DFT results

rhombohedral SnCdF6 (No. 148) | DFT (r2SCAN) | net magnetic moment 0.00 μB per formula unit